First-principles data

1. InS (R3m): r2SCAN+rVV10 mean Bader basin volume V_Bader of In 22.8 Å³, mean Bader basin volume V_Bader of S 29.8 Å³
2. Mg2Ag5In5 (Pmmm): r²SCAN mean Bader basin volume V_Bader of Mg 11.8 Å³, mean Bader basin volume V_Bader of Ag 24.5 Å³, mean Bader basin volume V_Bader of In 25.2 Å³
3. ordered Zr1.5Ti0.5Zn (P4/mmm): r²SCAN mean Bader basin volume V_Bader of Zr 19.1 Å³, mean Bader basin volume V_Bader of Ti 16.9 Å³, mean Bader basin volume V_Bader of Zn 20.6 Å³
4. LiBaIn (I4/mmm): r²SCAN mean Bader basin volume V_Bader of Li 4.5 Å³, mean Bader basin volume V_Bader of Ba 36.2 Å³, mean Bader basin volume V_Bader of In 60.1 Å³